DFT results

r2SCAN+rVV10 predicts that diselenium pentoxide [P2_1/c, monoclinic] has a nearest neighbours (Se–O) of 1.59 Å.
B3LYP predicts that Heusler Co2MnSi [Fm-3m, cubic] has a spin moment of Co of 1.06 μB and a spin moment of Mn of 3.34 μB. In the lab, it shows an ordered moment of 0.75 μB (Heusler, for Co) and an ordered moment of 3.57 μB (Heusler, for Mn).